DFT results

Au3 Cu4 Rh1 (C2/m) was studied in DFT (PBEsol) (remark: doubtful: it relaxed to a cell whose proportions differ from the given one's by over 8%), where its incompressibility equals 184 GPa.

Within SevenNet-l3i5 (machine-learned potential), C1 Cr1 Hf4 N4 (I4mm) is found to have an incompressibility of 258 GPa.

Within r2SCAN+rVV10, Ge1 La4 P1 Te2 (P2/m) is found to have an incompressibility of 64 GPa.

Within r2SCAN meta-GGA, Mo1 N1 Re2 (P-6m2) is found to have an incompressibility of 375 GPa.

Cl8 Li5 Sc1 (Cmmm) was studied in r2SCAN meta-GGA, where its incompressibility equals 25 GPa.

Within r2SCAN meta-GGA, KMgCl3 (Pnma) is found to have an incompressibility of 35 GPa.

Au1 Ti2 V1 (P4/mmm) was studied in HSE06 hybrid DFT, where its incompressibility equals 158 GPa.

Within PET-OMat-S (machine-learned potential), In2Al5As4Bi3 (R3m) is found to have an incompressibility of 46 GPa.